Calculated properties

CdI2-type palladium ditelluride, +2% uniaxial strain along [11-20] by SevenNet-l3i5 (machine-learned potential) => lowest optical phonon frequency at Γ (imaginary shown as negative) 69.93 cm⁻¹
Re3Pt/a-SiO2 by r2SCAN with HSE06 band edges (remark: a learned potential made the glass; doubtful) => hole Schottky barrier 4.78 eV
MgCaSbI (space group R-3m, rhombohedral), 2D sheet, 2 layers by r2SCAN+D3(BJ)-ATM+SOC => cleavage energy Ecl 0.15 J/m²
Y2Ni4AuAs3 (space group P-4m2) by r2SCAN => mean interband ε″ (800–2500 nm) 31